DFT results

orthorhombic LiBa<sub>2</sub>Si<sub>3</sub> in Fddd; r2SCAN; elastic constant C<sub>11</sub> 94.3 GPa; elastic constant C<sub>12</sub> 20.0 GPa; elastic constant C<sub>13</sub> 20.3 GPa; elastic constant C<sub>22</sub> 92.3 GPa; elastic constant C<sub>23</sub> 20.7 GPa; elastic constant C<sub>33</sub> 73.0 GPa
monoclinic KTl2UCl8 in #10; r²SCAN+rVV10; ΔE<sub>f</sub> -1.76 eV per atom
tetragonal KHF<sub>2</sub>; r²SCANh; ΔE<sub>f</sub> -2.45 eV per atom [lab value: formation enthalpy -219.98 kcal/mol (298 K)]
(0 0 1)-oriented orthorhombic Tb<sub>6</sub>CoTe<sub>2</sub> surface in Pmc2<sub>1</sub>, top layer a half-occupied layer of Tb, then Tb and Tb and, on the other side, top layer a half-occupied layer of Tb, then Tb and Te; r²SCAN+rVV10; average surface energy 1.05 J m-2; average isotropic surface stress (positive = tensile) 0.6 N/m